tetragonal CuPd₃Pt₂ (P4/mmm) by EAM (force field) → unit cell volume 85.73 Å³, number of atoms in the cell 6
cubic Ga₆CoLaBa (F4̄3m) by r2SCAN meta-GGA → unit-cell volume 754.6 Å³, number of atoms in the cell 36
trigonal Sn₃SeTe₂ (P3̄m1) by DFT (PBEsol) → unit-cell volume (6 atoms) 176.5 Å³
orthorhombic InScBa₃Sb₄ (Pmn2₁) by r2SCAN meta-GGA → unit-cell volume (Z = 2) 712.4 Å³, volume per atom 39.58 Å³
Pt2NCl (P42) by SevenNet-l3i5 (machine-learned potential) → volume of the conventional unit cell 345.8 Å³, number of formula units Z 4
LiAlO2 (P41212) by PET-MAD-S 1.6+D3(BJ) (machine-learned potential) → unit cell volume 163.8 Å³, number of formula units Z 4
cubic Pt₂Co₂O₇ (Fd3̄m) by r2SCAN+U → cell volume V 915.2 Å³, number of formula units Z 8
monoclinic FeOI (P2/c) by BEEF-vdW → unit cell volume (Z = 2) 133.9 Å³
hexagonal BaBF₁₀P (P6̄2m) by r2SCAN meta-GGA → cell volume 578.8 Å³, number of atoms in the cell 39
Re2Si (I4/mmm) by DFT (PBEsol) → conventional cell volume (6 atoms) 80.63 Å³
metacinnabar (HgS) by MS1 → volume of the unit cell (8 atoms) 210.0 Å³
Li4HgCdSn2S8 (P1) by r2SCAN+rVV10 → cell volume 361.4 Å³, number of formula units Z 1
trigonal MoZrN₂ (P312) by HSE06 hybrid DFT → unit cell volume 130.6 Å³, number of atoms in the cell 12
LaCo2P2 (P4/nmm) by r2SCAN meta-GGA → unit cell volume (Z = 2) 150.7 Å³
orthorhombic PtIr₇B₈Br (Pmmn) by r2SCAN meta-GGA → unit cell volume 480.8 Å³, number of atoms in the cell 34, volume per atom 14.14 Å³
hexagonal ZrF₂ (P6₃/mmc) by HSE06+D3 → conventional cell volume 79.92 Å³, number of formula units Z 2
trigonal Ti₂N₂Se (P3̄m1) by AM05 → unit cell volume 62.97 Å³, number of atoms in the cell 5, volume per atom 12.59 Å³
tetragonal CdAs₂ (I4₁22) by r2SCAN meta-GGA → volume of the unit cell (12 atoms) 305.5 Å³, volume per atom 25.46 Å³
La3N2Se (C2/m) by HSE06 hybrid DFT → unit cell volume (Z = 2) 255.1 Å³, volume per atom 21.26 Å³
hexagonal BaGe₃ (P6₃/mmc) by r2SCAN meta-GGA → cell volume (8 atoms) 208.5 Å³, volume per atom 26.06 Å³
trigonal GeBi₂Sb₂Se₇ (P3̄m1) by DFT-LDA → volume of the unit cell (Z = 1) 305.8 Å³
Pb2CdSnSe4 (R3m) by PET-OMAD-S (machine-learned potential) → volume of the conventional unit cell (hexagonal axes, 24 atoms) 630.9 Å³
CaPdTe (F-43m) by DFT (PBEsol) → volume of the unit cell 284.9 Å³, number of formula units Z 4
orthorhombic CoGdKO₃ (Cmcm) by r2SCAN+U → volume of the conventional unit cell 399.6 Å³, number of atoms in the cell 24